[r2SCAN+rVV10, with independent particles] CdAl4Sb4S [Cm], gap: own, wavelength: 633, pitch: 285, height: 316: film refractive index at 633 nm = 3.72, k (film, λ = 633 nm) = 0.13